DFT results

BaSrGe₃ in No. 63 by r²SCAN -> unit cell volume (20 atoms) 574.2 Å³